DFT results

Calculations on Ag3Sb (Pmmn) with DFT (r2SCAN) yield an elastic constant (C44) of 12.0 GPa, an elastic constant (C55) of 24.5 GPa and an elastic constant (C66) of 24.0 GPa.
Calculations on Pd<sub>5</sub>InTe (P4/mmm) with DFT (r2SCAN) yield an elastic constant (C11) of 172 GPa, an elastic constant (C12) of 111 GPa, an elastic constant (C13) of 128 GPa, an elastic constant (C33) of 169 GPa, an elastic constant (C44) of 57.3 GPa and an elastic constant (C66) of 43.6 GPa.
Calculations on GeSF<sub>2</sub> (Pnna) with r2SCAN+rVV10 yield an elastic constant (C11) of 13.4 GPa, an elastic constant (C12) of 10.1 GPa, an elastic constant (C13) of 7.6 GPa, an elastic constant (C22) of 17.5 GPa, an elastic constant (C23) of 5.7 GPa and an elastic constant (C33) of 28.6 GPa.
With DFT (r2SCAN), we obtain for Zr<sub>5</sub>TaGe<sub>4</sub> (P4/m) an elastic constant (C11) of 278 GPa, an elastic constant (C12) of 76.0 GPa, an elastic constant (C13) of 91.5 GPa, an elastic constant (C33) of 210 GPa, an elastic constant (C44) of 106 GPa and an elastic constant (C66) of 81.5 GPa.
Calculations on YSnBi (Cmcm) with r2SCAN+rVV10 yield an elastic constant (C44) of 37.2 GPa, an elastic constant (C55) of 55.9 GPa and an elastic constant (C66) of 32.4 GPa.
With DFT (r2SCAN), we obtain for Ba<sub>2</sub>CdUO<sub>6</sub> (Fm-3m) an elastic constant (C11) of 188 GPa, an elastic constant (C12) of 78.0 GPa and an elastic constant (C44) of 45.9 GPa.
Calculations on MgMnCo<sub>2</sub>C (P4/mmm) with DFT (r2SCAN) yield an elastic constant (C11) of 264 GPa, an elastic constant (C12) of 95.1 GPa, an elastic constant (C13) of 39.1 GPa, an elastic constant (C33) of 302 GPa, an elastic constant (C44) of 72.3 GPa and an elastic constant (C66) of 92.2 GPa.
Calculations on LiAlSi (F-43m) with DFT (r2SCAN) yield an elastic constant (C11) of 141 GPa, an elastic constant (C12) of 30.9 GPa and an elastic constant (C44) of 65.9 GPa.